Within r2SCAN with spin-orbit coupling, self-consistent, Y2W2Fe3Co12 (R-3m) is found to have a self-consistent r2SCAN magnetocrystalline anisotropy constant K of 1.10 MJ/m³ and a self-consistent r2SCAN magnetic anisotropy energy per magnetic atom of 0.116 meV.
Within r2SCAN with spin-orbit coupling, self-consistent, FeCr3Te6 (P-31c) is found to have a self-consistent r2SCAN magnetocrystalline anisotropy constant K of 4.00 MJ/m³ and a self-consistent r2SCAN magnetic anisotropy energy per magnetic atom of 1.570 meV.